At the PBE hop and exchange barriers with kinetic Monte Carlo level, Cu on Cu(100) at +2% strain, at 560 K and 10 ML/s shows an atoms exchanged into the seed of 0.0 %.